barium hafnium zirconium oxide (Ba3HfZr2O9) [No. 164] / evGW0@r²SCAN / calculated band gap: 5.10 eV
potassium protactinium uranium sulfide (K2PaUS6) [No. 123] / HSE06 / calculated least direct gap: 1.70 eV
Sc-Au compound Sc5Au3 [No. 123] / PBEsol / density: 8.320 g/cm³ / mean distance to the nearest neighbour: 2.895 Å / lattice constant a: 3.317 Å / lattice constant c: 14.79 Å / mean distance from the Sc site to its first shell of neighbours: 3.182 Å
Ba3ZnON2 [No. 123], N monovacancy / HSE06 (remark: further charges may be stable) / transition level above valence band (+1/0): 1.29 eV / transition level below conduction band (+1/0): 0.00 eV
cristobalite-like GeSe2 [I-42d], interstitial H, in the growth that favours it most / r²SCAN+rVV10 with HSE06 band edges / formation energy with Fermi level at valence band top (charge +1): 0.34 eV / formation energy with Fermi level at valence band top (charge -1): 3.20 eV
CdAs2 [I4122] / r2SCAN (remark: without LO-TO splitting) / highest zone-center phonon: 255 cm⁻¹
LaZnAsO [R-3m] / r2SCAN / static dielectric constant: 20.1
AcAlI [P-3m1] / r²SCAN+rVV10 / calculated band gap with spin-orbit coupling: 0.00 eV
La-Pt-Zn compound La3Pt6Zn2 [No. 229] / r2SCAN / electrons per atom (filled shells, La 5d): 2.2 / band centre from the Fermi level (filled shells, La 5d): -3.02 eV / electrons per atom (filled shells, La 4f): 0.2 / band centre from the Fermi level (filled shells, La 4f): -2.69 eV / electrons per atom (filled shells, Pt 5d): 9.0 / band centre from the Fermi level (filled shells, Pt 5d): -3.35 eV
Y5CS5 [C2/m], (100) surface, 5.7 Å film / PBEsol / work function: 3.44 eV
Zr-W-Ir compound Zr6WIr5 [No. 71] / r2SCAN / plasma frequency: 4.22 eV / rms Fermi velocity: 3.74 ×10⁵ m/s / resistivity times mean free path: 11.7 ×10⁻¹⁶ Ω m² / lowest plasma frequency: 3.91 eV / highest plasma frequency: 4.67 eV / resistivity times mean free path along best axis: 10.3 ×10⁻¹⁶ Ω m²
Sc-Pt-Ga compound Sc6PtGa2 [No. 71] / r2SCAN / states at the Fermi level per eV per atom of its element (Sc 3d): 0.57 / states at the Fermi level per eV per atom of its element (Pt 5d): 0.058 / states at the Fermi level per eV per atom of its element (Ga 4s): 0.015 / states at the Fermi level per eV per atom of its element (Ga 4p): 0.62
B-tantalum pentoxide [No. 15], interstitial Na, in the growth that favours it most / r²SCAN with HSE06 band edges (remark: further charges may be stable) / formation energy with Fermi level in mid gap: -0.21 eV
manganese hexafluorotitanate [No. 225] / r2SCAN / shear modulus (Hill average): 31.72 GPa / Young's modulus (Hill average): 84.38 GPa / elastic constant C11: 191.5 GPa / elastic constant C12: 28.31 GPa / elastic constant C44: 14.76 GPa / largest spin moment on one atom: 4.598 μB
Cu3AsSe3S [No. 8], (20-1) surface plane / r2SCAN (remark: on the Cu2SeS side of (20−1), O next to Cu, H to S) / barrier to splitting adsorbed H2O in r2SCAN: 1.16 eV / barrier to splitting gaseous H2O in r2SCAN: 0.66 eV / energy of H2O's fragments side by side in r2SCAN: 0.64 eV / transition-state energy for splitting H2O in r2SCAN: 0.658 eV
K2ReCl2F4 [I4/mmm] / r2SCAN / density: 3.33 g/cm³ / energy above competing phases: 1 meV/atom / cohesive energy: 4.08 eV/atom
C10H10F6O [No. 2] / r²SCAN+rVV10 / electron mass (at 4° from a): 2.8 m_e / electron mass (at 6° from b): 12 m_e
magnesium ruthenium oxide (MgRu2O6) [No. 136] / r2SCAN / bulk modulus: 203 GPa
Ti-Mn-Ga compound TiMnGa2 [No. 123] / HSE06 (remark: doubtful) / volume: 15.7 Å³ per atom
lanthanum tungsten oxide (La2WO6) [No. 31], W monovacancy / HSE06 / transition level above valence band (+1/-1): 1.59 eV / transition level below conduction band (+1/-1): 2.75 eV / transition level above valence band (-1/-2): 1.82 eV / transition level below conduction band (-1/-2): 2.51 eV / transition level above valence band (-2/-4): 2.31 eV / transition level below conduction band (-2/-4): 2.03 eV
zirconium manganese nickel phosphide (Zr4MnNiP2) [No. 6] / r2SCAN / states at the Fermi level: 0.48 per eV per atom
rubidium calcium iridium hydride (RbCaIrH6) [No. 216] / PBEsol / electron effective mass: 0.66 electron masses
LaCoGa6 [P4/mmm] / PET-OMat-S (machine-learned potential) / volume: 18.6 Å³ per atom
Co-Pt-Zn compound CoPt6Zn5 [No. 71] / r2SCAN / formation energy: -0.54 eV per atom